Computed values

Compound; Space group; System; Method; Remark; Formation energy per atom [eV per atom]; experimental value
type-II clathrate Na3Si17; -; -; HSE06+D3; -; 0.01; -
Ca3Al2Si3O12; Ia-3d; -; rev-vdW-DF2; -; -3.22; formation enthalpy -6632.8 kJ/mol (grossular, 298 K, calorimetry)
HfThSi2O8; I-4m2; -; DFT-PBEsol; -; -3.33; -
Tl2PbTe2; R-3m; -; HSE06+D3; -; -0.33; -
Lu2PtAl; Amm2; -; DFT-PBEsol; -; -0.79; -
KUVCl6; P-31c; -; r2SCAN+U+rVV10; -; -2.00; -
YSc2BN4; Pmmm; -; DFT-r2SCAN; -; -1.06; -
Fe13Si2; P-1; -; DFT-r2SCAN; -; -0.12; -
SrPt2Sn2; C2/m; -; DFT-r2SCAN; -; -0.80; -
SrCdYTaO6; F-43m; -; DFT-HSE06; -; -2.51; -
Zn2MoO4(SeO3); P21; -; HSE06+D3; D3 may have made this false; -1.50; -
BaScAuTe3; P21/m; -; DFT-PBEsol; -; -1.14; -
C12H8Cl2N2O5; P-1; -; r2SCAN+rVV10; -; -0.27; -
ScNi2Al; P63/mmc; -; DFT-r2SCAN; -; -0.58; -
GdC2; C2/c; -; DFT-HSE06; -; -0.22; GdC2 (I4/mmm): formation enthalpy -25 kcal/mol, or -0.361 eV/atom (298 K)
LiAuC2; P-6m2; -; DFT-r2SCAN; -; 0.18; -
CsLaCuCl5; C2/c; -; r2SCAN+rVV10; -; -2.10; -
MoCrRuPt; Pmmm; -; DFT-r2SCAN; -; -0.13; -
YCuTe2; P-421m; -; r2SCAN+rVV10; -; -0.97; -
C10H20MgO12; P-1; -; r2SCAN+rVV10; -; -0.83; -
TiPd5Al; P4/mmm; -; DFT-r2SCAN; -; -0.68; -
C8H12O2; P21; -; r2SCAN+rVV10; -; -0.25; -
C5H5NO3; P-1; -; HSE06+D3(BJ); doubtful: it includes the strain energy of another functional's geometry; -0.37; -
Mg3YTe4; Cmmm; -; DFT-PBEsol; -; -0.93; -
ZrSi2N4; Cc; -; DFT-r2SCAN; -; -1.33; -
Zr2TiAgO; P4/mmm; -; DFT-r2SCAN; -; -1.15; -
Nb4Pt5Pd; P4/mmm; -; r2SCAN+SOC; -; -0.61; -
TaCuNiPd; P21/m; superlattice, 1/1 stacking; MS-PBEl; doubtful: it includes the strain energy of another functional's geometry; -0.24; -
Y2ZnSi; P21/m; -; DFT-r2SCAN; -; -0.66; -
AuIBr3; P1; -; r2SCAN+rVV10; -; -0.08; -
IrPdSi2; Pmc21; -; DFT-r2SCAN; -; -0.66; -
PdAg3; I4/mmm; -; DFT-HSE06; doubtful: it includes the strain energy of another functional's geometry; -0.10; -